Calculated properties

When Li$_{3}$TaO$_{4}$ (010) (Pmn2$_{1}$, #31) (top layer 2 Li, then 2 O, from the bulk band edges) is calculated with HSE06, the surface EA is 0.52 eV.
When Zr$_{2}$Pt$_{9}$Sn (P4/mmm, #123) is calculated with r2SCAN, the D(E$_{F}$) is 0.18 per eV per atom.